{"compound": "PrCu3Fe4O12", "space_group": "Im-3", "method": "r2SCAN+U", "net magnetisation without the 4f contribution [μB per formula unit]": 0.00}
{"compound": "rhombohedral Pr2Fe17C3", "space_group": "R-3m, #166", "method": "DFT (r2SCAN)", "net magnetisation without the 4f contribution [μB per formula unit]": 42.17, "non-4f contribution to the magnetisation [T]": 1.73, "P(EF) in % without 4f magnetic moments": 28}
{"compound": "tetragonal DyFe2PaO8", "space_group": "I-4m2, #119", "method": "r2SCAN+U", "net magnetisation without the 4f contribution [μB per formula unit]": 0.00}
{"compound": "CsEr6CI12", "space_group": "R-3", "method": "r2SCAN+rVV10", "net magnetisation without the 4f contribution [μB per formula unit]": 0.00}